Computed values

Crystal  Space group  Functional  Result
Ni2CuB2  P4/mbm  DFT-r2SCAN  unit-cell volume (10 atoms) 84.60 Å³
SnTe  P63/mmc  DFT (LDA)  unit-cell volume 121.4 Å³; number of atoms in the cell 4
Sr2Pd5P2  P4/mmm  DFT-r2SCAN  unit cell volume 161.5 Å³; number of atoms in the cell 9
TiTaAlC  P63mc  DFT-PBE  conventional cell volume 113.3 Å³; number of formula units Z 2; volume per atom 14.17 Å³
tetragonal CaZnGa3  I4mm  PET-MAD-S 1.6 (machine-learned potential)  unit cell volume 191.9 Å³; number of atoms in the cell 10
rhombohedral BiO  R-3m  DFT (LDA)  cell volume V (hexagonal axes) 231.0 Å³; number of formula units Z 6
SnGe2C3Si2  P1  DFT-PBEsol  unit-cell volume (8 atoms) 114.3 Å³
trigonal CdSnSb2  P3m1  PET-OMat-S (machine-learned potential)  unit cell volume 146.0 Å³; number of formula units Z 1
La4SnCBi  Cmcm  DFT-r2SCAN  conventional cell volume (Z = 4) 891.0 Å³
monoclinic Mg3Cd2HgTe6  Cm  PET-MAD-S 1.6 (machine-learned potential)  cell volume V (Z = 2) 829.4 Å³
ZnBe2N2  Imm2  DFT-r2SCAN  unit cell volume (10 atoms) 115.9 Å³
monoclinic ZnTa2O6  C2  PET-OMat-S (machine-learned potential)  unit cell volume 232.7 Å³; number of atoms in the cell 18